Calculated properties

LiPuO6P (#2)
functional: r2SCAN+U
mean atomic volume: 13.2 Å^3/atom

TiCrNiAl (F-43m), +2.4% uniaxial strain along [001]
functional: WC
magnetic moment per atom: 0.39 μB/atom

GaAl3N4 (Pmn21)
functional: r²SCAN
elastic tensor component C11: 396 GPa
elastic tensor component C12: 136 GPa
elastic tensor component C13: 101 GPa
elastic tensor component C22: 395 GPa
elastic tensor component C23: 101 GPa
elastic tensor component C33: 398 GPa

Ba2NdSbO6 (Fm-3m)
functional: r²SCAN
remark: has imaginary modes; without LO-TO splitting
highest Γ-point phonon frequency: 764 cm-1

otavite (CdCO3) (R-3c)
functional: r²SCAN
temperature derivative of the energy gap at 300 K: -1.21 meV/K
energy gap shift due to zero-point motion: -536 meV
band gap renormalization at 300 K: -763 meV
ΔEg (0 K → 300 K): -227 meV
average high-frequency dielectric constant ε∞: 3.10

ReCs2F6 (#164)
functional: r²SCAN
elastic tensor component C11: 46.4 GPa
elastic tensor component C12: 20.2 GPa
elastic tensor component C13: 17.6 GPa
elastic tensor component C33: 32.2 GPa
elastic tensor component C44: 13.2 GPa
elastic tensor component C14: -3.1 GPa

PaLiI4 (#12)
functional: r2SCAN+rVV10
saturation magnetization: 0.10 T

ordered Rb0.5Na0.5AlSi (#99)
functional: r²SCAN
real part of the dielectric function at 633 nm: 14
ε″(633 nm): 10

FeHgO3 (#11)
functional: r2SCAN+U+rVV10
energy above the convex hull: 186 meV/atom
ρ_calc: 7.39 g cm⁻³
heat of formation with spin-orbit effects included: -0.861 eV atom⁻¹

TmLiKF5 (#14)
functional: r²SCAN
rms atomic displacement of potassium per Cartesian direction at 298 K: 0.114 angstrom
rms atomic displacement of lithium per Cartesian direction at 298 K: 0.120 angstrom
rms atomic displacement of thulium per Cartesian direction at 298 K: 0.076 angstrom
rms atomic displacement of fluorine per Cartesian direction at 298 K: 0.110 angstrom

Ir5Hf4Ca (#123)
functional: r²SCAN
unscreened Drude plasma frequency ħω_p: 4.52 eV
minimum unscreened plasma energy over polarizations: 3.55 eV
lowest-energy plasmon: 15.36 eV
−Re(ε)/Im(ε) at a wavelength of 633 nm: 0.21
solar energy absorption of an opaque layer: 42 %
luminous transmittance T_lum for a 10 nm thin film: 42 %

VTi2AlO6 (#1)
functional: r2SCAN+U
energy above the convex hull: 37 meV/atom
ρ_calc: 4.48 g cm⁻³

Rb2La2TiS6 (C2/m)
functional: r2SCAN+rVV10
calculated direct gap Eg^dir: 1.88 eV

MgInAs (R-3m)
functional: r2SCAN+rVV10
real part of the dielectric function at 633 nm: 16
ε″(633 nm): 21

Pd4Ti3 (#148)
functional: r²SCAN
small-sphere absorption in water over the 400–700 nm range: 13 μm²/μm³
small-sphere absorption in water over the 700–1350 nm range: 5.5 μm²/μm³

Zr2CN4 (#164)
functional: HSE06
magnetic moment per atom: 0.00 μB/atom

In2Te5 (#87), (001) plane strained biaxially by -3%
functional: r²SCAN
strain perpendicular to the (001) plane: 0.923 %

ZrMnCa2O6 (#14), temp. 300 K
functional: r2SCAN+U
lattice thermal conductivity κL in the a direction: 6.0 W/(m·K)
lattice thermal conductivity along the b axis: 5.7 W/(m·K)
κL along c: 6.0 W/(m·K)

SrGeOSe2 (103) surface (#19), terminated by SrO (out of SrO2Se) over Se, Se, OSe (out of SrO2Se) and GeSe, from the bulk band edges
functional: HSE06
surface electron affinity: 3.05 eV

ZnRh3La3 (#63)
functional: r²SCAN
small-sphere absorption in water over the 400–700 nm range: 14 μm²/μm³
small-sphere absorption in water over the 700–1350 nm range: 5.3 μm²/μm³

Sr2MgAu3Ge4 (P-4m2)
functional: r²SCAN
real part of the dielectric function at 633 nm: -1.8
ε″(633 nm): 8.9

FeNa4H6 (#128)
functional: r2SCAN shifted to the HSE06 gap
static index of refraction (electronic only): 1.70
clamped-ion dielectric permittivity ε(∞): 2.90
589 nm refractive index: 1.75
birefringence Δn at long wavelengths: 0.015
refractive-index anisotropy at 589 nm: 0.019
Abbe value: 21

β-ZrBaF6
functional: SevenNet-l3i5+D3(BJ) (machine-learned potential)
remark: without LO-TO splitting
highest Γ-point phonon frequency: 547 cm-1

Cu2GeSe2Te (Imm2)
functional: r²SCAN
E_f: -0.24 eV atom⁻¹